We ran rev-vdW-DF2 on an isolated sheet of tungsten difluoride dioxide (#9) (2-layer) and found that its cleaving energy is 0.29 J m-2. We ran DFT-LDA on a sheet of GeBi2S2Te2 (R3m) (2 layers) and found that its cleaving energy is 0.47 J m-2.